- SbSe6Ti2 in C2/m: r2SCAN+rVV10 theoretical energy gap including spin-orbit interaction 0.00 eV
- Y2Ga3Al3(BO3)8 in P1: HSE theoretical energy gap including spin-orbit interaction 7.12 eV
- CaGaIr2Si in P4/nmm: r²SCAN theoretical energy gap including spin-orbit interaction 0.00 eV
- CaGa0.4Al3.6O7 in C2/c, random solid solution: HSE theoretical energy gap including spin-orbit interaction 5.65 eV, theoretical band gap bowing parameter 0.41 eV
- Hf5Co2 in C2/c: r²SCAN theoretical energy gap including spin-orbit interaction 0.00 eV
- La4Bi2Te in I-42d: r2SCAN+rVV10 theoretical energy gap including spin-orbit interaction 0.00 eV
- BiP2S3Sc6 in C2/m: r²SCAN theoretical energy gap including spin-orbit interaction 0.00 eV
- Ba2MnScTe5 in Cmc21: r2SCAN+rVV10 theoretical energy gap including spin-orbit interaction 0.00 eV
- SrY6Te8 in Fm-3m: HSE theoretical energy gap including spin-orbit interaction 0.00 eV
- Ir4Ti4Zr5 in I4/m: r²SCAN theoretical energy gap including spin-orbit interaction 0.00 eV
- Au4BiInSn2 in I4/mmm: HSE theoretical energy gap including spin-orbit interaction 0.00 eV
- BaBi2CdCsK in Pmc21: r2SCAN+rVV10 theoretical energy gap including spin-orbit interaction 0.00 eV
- Sn4Sr5 in C2/m: HSE theoretical energy gap including spin-orbit interaction 0.00 eV
- Ac3CeCs4S8 in R-3m: r2SCAN+rVV10 theoretical energy gap including spin-orbit interaction 0.92 eV
- Ge2Hf in Fddd: r²SCAN theoretical energy gap including spin-orbit interaction 0.00 eV; vs experimental value: Ge2Hf (Cmcm): band gap = 0 eV (a metal, no gap)
- Nb3Ta2W2 in C2/m: r²SCAN theoretical energy gap including spin-orbit interaction 0.00 eV
- CdTe0.25Se0.75 in P63mc, random solid solution: HSE theoretical energy gap including spin-orbit interaction 1.28 eV, theoretical band gap bowing parameter 0.73 eV, bowing parameter with spin-orbit coupling 0.84 eV
- Au6GaMn2 in P42/mnm: r²SCAN theoretical energy gap including spin-orbit interaction 0.00 eV
- Cu2La6Sn7 in C2/m: r²SCAN theoretical energy gap including spin-orbit interaction 0.00 eV
- Hf3Zn2Ga4 in C2/m: r²SCAN theoretical energy gap including spin-orbit interaction 0.00 eV
- AlNb2Pt9 in P4/mmm: r²SCAN theoretical energy gap including spin-orbit interaction 0.00 eV
- B2Ru5SbZr2 in P4/mbm: r²SCAN theoretical energy gap including spin-orbit interaction 0.00 eV
- ScTa0.9Nb0.1O4 in P2/c, random solid solution: HSE theoretical energy gap including spin-orbit interaction 5.52 eV
- Ca8Ge11MoO32 in C2: r²SCAN theoretical energy gap including spin-orbit interaction 1.06 eV